First-principles data

r2SCAN meta-GGA gives Mg3PdPt (space group Cmcm) a CIELAB lightness L* of 85, a colour parameter a* of 2, a colour coordinate b* of 13 and a CIELAB chroma C* of 13.
r2SCAN meta-GGA predicts that Pd$_4$V$_3$ (space group P6/mmm) has a CIELAB lightness L* of 82, a colour parameter a* of 0.00, a colour coordinate b* of 0.00 and a CIELAB chroma C* of 0.00.
r2SCAN+rVV10 gives Bi$_2$Sr$_4$N (space group Cmmm) a CIELAB lightness L* of 58, a colour parameter a* of -4, a colour coordinate b* of -9 and a CIELAB chroma C* of 10.
r2SCAN meta-GGA predicts that La3Zn4Ge2 (space group C2/m) has a CIELAB lightness L* of 76, a colour parameter a* of -1, a colour coordinate b* of 6 and a CIELAB chroma C* of 6.
r2SCAN meta-GGA gives Au$_4$Mg$_3$Y (space group P4/mmm) a CIELAB lightness L* of 91, a colour parameter a* of -1, a colour coordinate b* of 7 and a CIELAB chroma C* of 7.
r2SCAN meta-GGA predicts that Rh2PtCu (space group R3m) has a CIELAB lightness L* of 89, a colour parameter a* of 0.00, a colour coordinate b* of 1 and a CIELAB chroma C* of 1.
r2SCAN meta-GGA gives V5GaAl2 (space group I4/mmm) a CIELAB lightness L* of 78, a colour parameter a* of 1, a colour coordinate b* of -2 and a CIELAB chroma C* of 2.
r2SCAN meta-GGA predicts that yttrium tetraboride (space group P4/mbm) has a CIELAB lightness L* of 65, a colour parameter a* of 7, a colour coordinate b* of 1 and a CIELAB chroma C* of 7.